| formula | space group | system | theory | result |
|---|---|---|---|---|
| ScV2GeB4 | P3m1 | - | r2SCAN meta-GGA | density 5.28 g/cm³; cohesive energy 5.99 eV/atom; states at Fermi level 0.43 per eV per atom |
| rhombohedral La<sub>2</sub>Ni<sub>6</sub>Zn<sub>9</sub>Al<sub>2</sub> | R-3m | - | r2SCAN meta-GGA | density 7.42 g/cm³; cohesive energy 3.22 eV/atom; states at Fermi level 0.658 per eV per atom |
| tetragonal Co<sub>5</sub>Ga<sub>3</sub> | P4/mmm | - | r2SCAN meta-GGA | density 8.94 g/cm³; energy above competing phases 47 meV/atom; cohesive energy 4.11 eV/atom; states at Fermi level 0.51 per eV per atom |
| monoclinic CoFeSeS<sub>3</sub> | Pm | spin polarization neglected | r2SCAN meta-GGA | density 5.52 g/cm³; cohesive energy 3.82 eV/atom; states at Fermi level 0.702 per eV per atom |
| Sn(OH)2 | C2/c | - | r2SCAN+rVV10 | density 4.44 g/cm³; energy above competing phases 56 meV/atom; cohesive energy 3.94 eV/atom |
| tetragonal LiZrSi | P4/nmm | - | r2SCAN meta-GGA | density 4.07 g/cm³; cohesive energy 4.57 eV/atom; states at Fermi level 0.465 per eV per atom |
| orthorhombic LaPd<sub>2</sub>Be | Cmcm | - | r2SCAN meta-GGA | density 8.24 g/cm³; cohesive energy 4.63 eV/atom; states at Fermi level 0.47 per eV per atom |
| hexagonal Cs<sub>6</sub>KO<sub>2</sub>Br | P-6m2 | - | r2SCAN meta-GGA | density 3.13 g/cm³; energy above competing phases 96 meV/atom; cohesive energy 2.22 eV/atom |
| cubic CaCu<sub>3</sub>Ir<sub>4</sub>O<sub>12</sub> | Im-3 | - | r2SCAN meta-GGA | density 9.54 g/cm³; energy above competing phases 57 meV/atom; cohesive energy 4.89 eV/atom; states at Fermi level 0.34 per eV per atom |
| monoclinic NaCuNiF<sub>6</sub> | Pc | - | r2SCAN+U | density 4.08 g/cm³; energy above competing phases 12 meV/atom |
| cubic CuAu<sub>3</sub> | Pm-3m | spin polarization neglected | r2SCAN meta-GGA | density 16.86 g/cm³; cohesive energy 3.56 eV/atom; states at Fermi level 0.302 per eV per atom |
| trigonal CsBi<sub>2</sub> | P-3m1 | spin polarization neglected | r2SCAN meta-GGA | density 6.44 g/cm³; cohesive energy 2.07 eV/atom; states at Fermi level 0.687 per eV per atom |
| YAgS2 | P212121 | - | r2SCAN meta-GGA | density 4.88 g/cm³; cohesive energy 4.78 eV/atom |
| monoclinic Cu<sub>2</sub>B<sub>2</sub>S<sub>3</sub> | C2/m | - | DFT (PBE) | density 3.96 g/cm³; energy above competing phases 92 meV/atom; cohesive energy 4.32 eV/atom |
| TiOsS | F-43m | - | r2SCAN meta-GGA | density 9.37 g/cm³; energy above competing phases 762 meV/atom; cohesive energy 5.59 eV/atom; states at Fermi level 0.04 per eV per atom |
| hexagonal LaPtAl | P-62m | - | r2SCAN meta-GGA | density 9.15 g/cm³; energy above competing phases 13 meV/atom; cohesive energy 5.51 eV/atom; states at Fermi level 0.65 per eV per atom |